chalcopyrite AgGaTe2 was studied in r²SCAN+rVV10, where its lowest optical vibration at Γ equals 28 cm⁻¹, its highest vibration at Γ, with the longitudinal shift equals 217 cm⁻¹ and its mean frequency of the polar vibrations equals 168 cm⁻¹.